DFT results

RuPdZnGa [F-43m] / MACE-MPA-0 (machine-learned potential) / volume of the conventional unit cell (Z = 4): 225.2 Å³
rhombohedral CsCl3 [R-3m] / r2SCAN+rVV10 / volume of the conventional unit cell (hexagonal axes, Z = 3): 367.7 Å³
tetragonal Sr2PbZrO6 [P4/mmm] / SevenNet-0 (machine-learned potential) / unit-cell volume: 152.2 Å³ / number of atoms in the cell: 10 / volume per atom: 15.22 Å³
orthorhombic Ru2TiAl3 [Amm2] / PBEsol (remark: doubtful: it relaxed to a cell whose proportions differ from the given one's by over 8%) / volume of the unit cell (12 atoms): 169.4 Å³